Simulation summary

1. 1:1:1 Cl/F/H-terminated diamond (111) surface (ε = +2%): r2SCAN ionisation energy 6.25 eV, EA 2.00 eV